First-principles data

## RbPrSe2 (space group R-3m)
DFT (PBEsol) results
unit-cell volume (hexagonal axes, Z = 3): 379.0 Å³
volume per atom: 31.58 Å³

## iron aluminum germanide (Fe3Al2Ge) (space group P-3m1, #164)
DFT (PBEsol) results
unit cell volume (6 atoms): 68.27 Å³